Computed values

At the r²SCAN level, In2 Mg1 Rh4 Y1 (space group P4/mmm) shows an ω_max of 279 cm-1, a ⟨ωph⟩ of 158 cm-1, a θD (from mean phonon frequency) of 303 K, a largest phonon band gap of 32 cm-1, a zero-point energy of 29.4 meV per atom and a constant-volume specific heat capacity at 298 K of 0.251 J/g·K.
At the PET-MAD-S 1.6 (machine-learned potential) level, ordered Mg0.5Cd0.5S0.5Te0.5 (space group R3m) shows a GH of 16.69 GPa, an E_VRH of 44.62 GPa, a C11 of 70.20 GPa, a C12 of 32.83 GPa, a C13 of 30.37 GPa and a C33 of 81.94 GPa.
According to r2SCAN+rVV10, C5H9N5S (space group P21/c) has an EFG Vzz (S) of -21.4 ×10²¹ V/m², an EFG asymmetry (S) of 0.86, a S quadrupolar coupling constant CQ (absolute value) of 35.9 MHz and a highest-frequency S NQR line of 20.0 MHz.
At the r²SCAN level, Au3 Br1 Se3 Te1 (space group R3m) shows a formation energy per atom of 0.00 eV atom⁻¹.
According to r2SCAN+rVV10, 2H-VSe2 has an average volume per atom of 20.5 Å³ per atom.
According to r²SCAN, At1 Ca2 K1 O6 (space group R3) has a me* in the ab plane of 1.1 m0 and an electron effective mass me* along the c direction of 1.1 m0.
At the r2SCAN+rVV10 level, Ag1 Bi1 S2 (space group Fd-3m) shows a formation energy per atom of -0.33 eV atom⁻¹. Measurements on Ag1 Bi1 S2 (phase not stated) find a formation enthalpy of -118.6 kJ/mol, or -0.3073 eV/atom (298 K, EMF).
At the r²SCAN level, Co2 Ge1 Mn1 (space group P4/mmm) shows a saturation magnetisation μ_0M_s of 1.26 T and a spin polarization at EF of 100 %. Measurements on Co2 Ge1 Mn1 (L21, Fm-3m) find a saturation magnetisation of 1.259 T.